- LaLuAg2Cu2Zn6 (space group Imm2): HSEsol volume of the unit cell (Z = 2) 411.4 Å³
- NbSe2I2 (space group C2/m): PET-OMAD-S+D3(BJ) (machine-learned potential) (remark: doubtful: it relaxed to a cell whose proportions differ from the given one's by over 8%) volume of the conventional unit cell (Z = 4) 526.3 Å³